Calculated properties

Crystal	Space group	System	Theory	Remark	Result	experiment
orthorhombic Bi3Sr7N2	No. 65	-	r2SCAN+rVV10	-	density of states at the Fermi energy including spin-orbit interaction 0.40 per eV per atom	-
orthorhombic AgLiSe	No. 31	-	M06	-	calculated band gap 2.39 eV	-
orthorhombic Ag2SrGeTe4	No. 23	-	r2SCAN+rVV10	-	optical reflectivity R at 450 nm 34 %; optical reflectivity R at 550 nm 38 %; optical reflectivity R at 633 nm 34 %; optical reflectivity R at 650 nm 34 %	-
Ce3Tb5N8	R-3m	-	HSE06	4f moments left out	maximum absolute local magnetic moment on Ce (atomic-sphere integration) 0.81 μB	-
monocelsian (barium aluminosilicate)	-	at T = 300 K	r2SCAN	-	lattice thermal conductivity (k_L) 2.0 W/(m·K); isotopically pure lattice thermal conductivity 2.0 W/(m·K); lattice thermal conductivity including grain-boundary scattering (100 nm grains) 1.7 W/(m·K); thermal diffusivity of the lattice 1.1 mm²/s; C_V/V 1.89 MJ/(m³ K); heat-capacity-weighted phonon–phonon linewidth in per cent of frequency 2.5	thermal conductivity 1.42 W/(m K) (celsian, bulk mineral average, from water-saturated powder, needle probe)
monoclinic calcium dihydrogen diphosphate	No. 15	conduction-band electrons	r2SCAN+SOC	-	peak τ-scaled power factor σS²/τ at 300 K 3.0 ×10¹⁰ W/(m K² s); peak τ-scaled power factor σS²/τ at 600 K 8.5 ×10¹⁰ W/(m K² s); peak τ-scaled power factor σS²/τ at 900 K 16 ×10¹⁰ W/(m K² s)	-
monoclinic Ti3Zn2MgO8	No. 12	-	r2SCAN+U	-	mean atoms-in-molecules (AIM) charge on Mg 1.75 e; mean atoms-in-molecules (AIM) charge on Zn 1.35 e; mean atoms-in-molecules (AIM) charge on Ti 2.15 e; mean atoms-in-molecules (AIM) charge on O -1.36 e	-
strontium zirconate/La0.5Bi0.5In0.25Y0.75O3 heterojunction, (001) orientation, at the in-plane lattice constant of SrZrO3	-	-	a dielectric-dependent hybrid+SOC	this method failed a lab check: barrier for electrons	electron barrier from the first layer into the second layer -0.769 eV	-
TaN-terminated ε-Fe2N-type ditantalum nitride (10−11)/indium(101) interface	-	-	r2SCAN+rVV10	-	separation work 1.74 J m⁻²; W_ad (capped at 2γ_metal) 1.03 J m⁻²; contact angle 0 °; interfacial separation 2.08 Å	-
rhombohedral P2TeS6	No. 146	point defect V_P, 3a site (0, 0, 0), most favorable growth conditions for the defect	r2SCAN+rVV10 with HSE06 band edges	-	formation energy for E_F in the middle of the band gap 1.08 eV	-
VTiAs2	Pmc21	on the lattice of VCrAs2	optB86b-vdW	-	calculated band gap 0.00 eV	-
triclinic C9H6N3O7Tb	No. 2	-	r2SCAN+rVV10	4f levels left out	dE_g/dP 57.8 meV/GPa; calculated band-gap deformation potential dE_g/d ln V -1.40 eV; calculated dE_g^dir/d ln V -1.04 eV; bulk modulus under hydrostatic loading 24.3 GPa	-
hexagonal molybdenum dinitride	No. 187	holes	r2SCAN+SOC	The undoped crystal's own electrons and holes change the coefficient by 10 μV/K or more up to 10¹⁸ per cm³ at 900 K, and the second set's often at heavier doping and lower temperature too. Those values hang on the gap, and on giving electrons and holes the same relaxation time. r2SCAN usually makes a gap too narrow. HSE06 gives these bands a gap of 1.17 eV	peak τ-scaled power factor σS²/τ at 300 K 6.5 ×10¹⁰ W/(m K² s); peak τ-scaled power factor σS²/τ at 600 K 24 ×10¹⁰ W/(m K² s); peak τ-scaled power factor σS²/τ at 900 K 48 ×10¹⁰ W/(m K² s)	-
tetragonal HgMgTe2	No. 115	conduction-band electrons	r2SCAN+SOC	-	S (900 K, doping 1e+18 cm⁻³) -374 uV/K; S (900 K, doping 1e+19 cm⁻³) -206 uV/K; S (900 K, doping 1e+20 cm⁻³) -120 uV/K	-
orthorhombic Zr2RbSe6	No. 71	-	r2SCAN+rVV10	-	mean atoms-in-molecules (AIM) charge on Rb 0.81 e; mean atoms-in-molecules (AIM) charge on Zr 1.98 e; mean atoms-in-molecules (AIM) charge on Se -0.80 e	-
wurtzite gallium(III) nitride	No. 186	Be_Ga-F_i	HSE06	Be_Ga–F_i can rearrange into a lower defect; shallow levels aren't counted	most negative stable charge state -2 e	-